First-principles data

Calculations on ZnAg<sub>3</sub> (space group I4/mmm) with DFT (r2SCAN) yield an ε<sub>1</sub> at 633 nm of -18 and an absorptive part ε<sub>2</sub> of the complex permittivity for 633 nm light of 2.0.
With DFT (PBEsol), we obtain for ZrTi<sub>2</sub>C (space group P6<sub>3</sub>/mmc) (remark: without LO-TO splitting) an ω<sub>max</sub>(Γ) of 640 1/cm.
Calculations on a random alloy of Pb0.25Sn0.75O (space group P4/nmm) with hybrid DFT (HSE06) yield a calculated E<sub>gap</sub> of 0.63 eV.
Calculations on an O<sub>N</sub> center in Si<sub>2</sub>CN<sub>4</sub> (space group Aea2) (Wyckoff site 8b, x = 0.03, y = 0.09, z = 0.06) with r²SCAN with HSE06 band edges yield an E(+/0) - E<sub>VBM</sub> of 2.68 eV, a donor ionization energy (+/0) of 3.09 eV, an acceptor ionization energy (0/-) of 3.83 eV and an E<sub>CBM</sub> - E(0/-) of 1.94 eV.
With BEEF-vdW, we obtain for CuPd<sub>2</sub>Y (space group Fmmm) a near-Fermi-level density of states (DOS, window half-width ≈ 0.4 eV) of 0.308 states/eV per atom.
Calculations on the (001) surface of C<sub>2</sub>H<sub>6</sub>CdO<sub>6</sub> (space group P2<sub>1</sub>/c) (terminated by HO over half a layer of H, H and CO) with r²SCAN+rVV10 yield a calculated surface gap of 4.96 eV.
With r²SCAN shifted to the HSE06 gap, we obtain for Ba3Ga(BO3)3 (space group R-3) an absorption threshold for vertical transitions at α = 1 μm⁻¹ of 6.45 eV, a calculated optical absorption onset relative to E<sub>g</sub> of 0.56 eV, an absorption threshold for vertical transitions at α = 10 μm⁻¹ of 6.71 eV, an α<sub>dir</sub>(589 nm) of 0.00 per μm and an ideal solar cell efficiency for a 0.5 μm thick absorber with direct absorption only of 0.0 %.
Calculations on a V<sub>O</sub> center in dolomite CaMgC<sub>2</sub>O<sub>6</sub> with hybrid DFT (HSE06) yield an E(2+/+) - E<sub>VBM</sub> of 2.40 eV, an E<sub>CBM</sub> - E(2+/+) of 4.81 eV, an E(+/0) - E<sub>VBM</sub> of 2.75 eV, a donor ionization energy (+/0) of 4.46 eV, an acceptor ionization energy (0/-) of 6.07 eV and an E<sub>CBM</sub> - E(0/-) of 1.14 eV.
With DFT (PBEsol), we obtain for TaO (space group Pm-3m) a calculated E<sub>gap</sub> of 0.00 eV.
Calculations on Au<sub>2</sub>Se (space group P4/nmm) with r²SCAN+rVV10 yield an ε<sub>1</sub> at 633 nm of 10 and an absorptive part ε<sub>2</sub> of the complex permittivity for 633 nm light of 6.7.
With r²SCAN+rVV10 shifted to the HSE06 gap, we obtain for LaCaRbBr<sub>6</sub> (space group P-31c) a n(E ⊥ c) at 589 nm of 1.73 and a c-axis refractive index at 589 nm of 1.71.
With HISS, we obtain for β-ZrSi (+2.4% axial strain along [010] at fixed cross-section) a near-Fermi-level density of states (DOS, window half-width ≈ 0.2 eV) of 0.209 states/eV per atom, an avg. Fermi velocity v<sub>F</sub> of 6.212 10⁵ m/s, an E<sub>strain</sub> of 10.89 meV per atom and a longitudinal stress in uniaxial tension (+) or compression (−) of 8.130 GPa.
With r²SCAN+rVV10, we obtain for Ac<sub>3</sub>As<sub>2</sub>Se (space group Immm) a nearest-neighbour bond length d(Ac–As) of 3.15 Å and a nearest-neighbour bond length d(Ac–Se) of 3.18 Å.
Calculations on HfH<sub>2</sub>Po (space group R3m) with r²SCAN shifted to the HSE06 gap yield a n<sub>∞</sub> of 4.33, a high-frequency dielectric constant of 18.7, an index of refraction n for 589 nm light of 3.16, a zero-frequency electronic birefringence Δn(0) of 0.627, a birefringence at 589 nm of 1.158 and an absorption threshold for vertical transitions at α = 1 μm⁻¹ of 1.13 eV.
Calculations on CoZr<sub>2</sub>B<sub>6</sub> (space group Pbam) with DFT (r2SCAN) (remark: metallic, and in good metals electrons carry most of the heat) yield a B/G of 1.18, a v<sub>l</sub> of 9.11 km s⁻¹, a transverse wave speed c<sub>T</sub> of 5.74 km s⁻¹, a Debye sound velocity v<sub>D</sub> of 6.32 km s⁻¹, a Debye characteristic temperature of 894 K and a glass limit of κ<sub>lat</sub> of 2.6 W/(m·K).
Calculations on a neutral Ga<sub>In</sub> center (next to 1 Ga, 2 Se and 1 Te) in a sheet of Ga<sub>4</sub>In<sub>2</sub>Te<sub>5</sub>Se (supercell of 36 atoms) with DFT (r2SCAN) (remark: doubtful) yield a valence band maximum below the vacuum level of 5.36 eV.